First-principles data

Crystal, Symmetry, Method, Unit-cell volume [Å³], Number of atoms in the cell
Na3Tb2BiS6 (sodium terbium bismuth sulfide), "C2/m, #12", r2SCAN, 556.6, 24